When MnPdAu intermetallic in Cm is calculated with r²SCAN, the total spin moment is 0.00 μB per formula unit.
When the hafnium titanium chromium nitride Hf2Ti2Cr3N7 in R3m is calculated with r²SCAN (remark: doubtful; another spin order may be lower), the net magnetic moment per formula unit is 6.12 μB.
We ran PBEsol on Gd3RbNa2S6 in C2/m (remark: another spin order may be lower) and found that its total spin moment is 21.0 μB per formula unit.
When GaBeCuSeS2 in Cc is calculated with r2SCAN+rVV10, the net magnetic moment is 0.00 μB/formula unit.
We ran r2SCAN+rVV10 on the potassium nickel aluminum oxide KNi2AlO6 in Cm and found that its magnetic moment is 0.00 μB/formula unit.
We ran r2SCAN+rVV10 on NpH4I5 in P1 and found that its net magnetic moment is 0.00 μB per formula unit.
We ran r2SCAN+rVV10 on CsHf3Sn2Bi3 intermetallic in P6/mmm and found that its net magnetic moment is 0.00 μB per formula unit.
We ran PBE on the lithium manganese cobalt arsenide Li2MnCoAs2 in P-4m2 (remark: doubtful; another spin order may be lower) and found that its total magnetic moment is 1.66 μB/formula unit.